Computed values

| compound | space group | functional | result |
|---|---|---|---|
| HgN$_{2}$ | C2/m | PBEsol | cell volume V 150.2 Å³; number of formula units Z 2 |
| GeLaYO$_{4}$ | I4mm | SevenNet-0 (machine-learned potential) | cell volume V (Z = 2) 199.5 Å³ |
| Sc$_{3}$AlO$_{6}$ | R$\bar{3}$ | PBE | cell volume (hexagonal axes) 673.8 Å³; number of atoms in the cell 60 |
| Cs$_{2}$MgPbP$_{2}$ | P$\bar{4}$m2 | PBEsol | volume of the unit cell 188.3 Å³; number of formula units Z 1; volume per atom 31.38 Å³ |